First-principles data

We ran r²SCAN on Y3Mg3ZnAl2 [P-62m] and found that its first-neighbor distance r(Mg–Zn) is 2.84 Å, its first-neighbor distance r(Mg–Al) is 2.87 Å and its first-neighbor distance r(Y–Zn) is 3.10 Å.
When ThPd6Hg [P4/mmm] is calculated with r²SCAN, the electronic density of states at the Fermi level N(EF) is 0.39 per eV per atom.